Computed values

| Compound | Space group | Case | Functional | Result |
|---|---|---|---|---|
| MgZn2Te3 | Cc | (010) facet | band alignment in G0W0 (on r2SCAN's bands) | surface G₀W₀ ionisation potential (IP) 6.53 eV; surface electron affinity χ at the G_0W_0 level 3.53 eV; CBM energy above the H⁺/H₂ redox level at pH 7 (G₀W₀) 0.49 eV; G0W0 driving force for oxygen evolution at pH 7 1.28 eV; G₀W₀ minimum band-edge margin for overall water splitting at neutral pH on the lowest-energy surface 0.49 eV |
| TlIn4O5(OH)Cl4 | Cmc21 | (010) facet | band alignment in G0W0 (on r2SCAN's bands) | surface G₀W₀ ionisation potential (IP) 8.48 eV; depth of the G0W0 conduction band minimum below the vacuum level at the most stable surface 6.21 eV |